Simulation summary

Compound  Symmetry  Method  Result
P4O6S2  C2/c  r2SCAN+D4  unit cell volume (48 atoms) 820.8 Å³
LuThPt2  Pmn21  DFT (r2SCAN)  conventional cell volume (Z = 2) 180.6 Å³; volume per atom 22.57 Å³
MoAu  Pmmn  DFT (r2SCAN)  cell volume V (Z = 2) 66.36 Å³
Pt3Cd  Pm-3m  MACE-MPA-0 (machine-learned potential)  conventional cell volume (4 atoms) 65.89 Å³; volume per atom 16.47 Å³
BaMg2Sb2  P-3m1  DFT (LDA)  unit cell volume (Z = 1) 152.8 Å³
Mg2Zn3HgO6  C2  BEEF-vdW  unit cell volume 265.8 Å³; number of formula units Z 2
Ni4Nb2O9  Pbcn  r2SCAN+rVV10  conventional cell volume (60 atoms) 622.8 Å³
LaTiO2N  P212121  DFT-PBE  conventional cell volume (Z = 4) 252.0 Å³